First-principles data

Task: estimate the r2SCAN+U result for K2Na2NbW3O12 (Pmm2).
Answer: cell volume per atom 12 Å³/atom

Task: estimate the r2SCAN+rVV10 result for C18H14N2O2 (P-1).
Answer: cell volume per atom 9 Å³/atom